DFT results

Within BEEF-vdW, Rb₄GeP₄S₁₂ in C2/c, no. 15 is found to have an E_form of -0.72 eV atom⁻¹.